compound  space group  theory  result
MoSiGe  P3₂12, no. 153  r2SCAN+rVV10  unit cell volume 127.2 Å³; number of formula units Z 3
low-temperature monoclinic BaBiO₃  P2₁/c, no. 14  r²SCAN  unit cell volume (20 atoms) 331.4 Å³